Within PBEsol, rocksalt lead selenide [Fm-3m, no. 225] is found to have a lattice constant a of 6.097 Å, a density of 8.388 g cm⁻³, a mean nearest-neighbour distance of 3.048 Å, a shortest bond length from Pb to its first coordination sphere of 3.048 Å and a longest Pb–X distance (X = first-shell neighbor) of 3.048 Å. As measured, it has a = 6.125 Å (cubic) and a density of 8.27 g/cm³ (rock-salt).

zinc-blende ZnSe [F-43m] (at 1 GPa) was studied in PBEsol, where its lattice constant a equals 5.603 Å, its density equals 5.452 g cm⁻³, its mean nearest-neighbour distance equals 2.426 Å, its shortest bond length from Zn to its first coordination sphere equals 2.426 Å, its longest Zn–X distance (X = first-shell neighbor) equals 2.426 Å and its relative change in volume ΔV/V_0 equals -1.446 %. When ZnSe (F-43m) at ambient pressure is measured, a = 5.67 Å (298 K) and the density is 5.265 g/cm³ (CVD).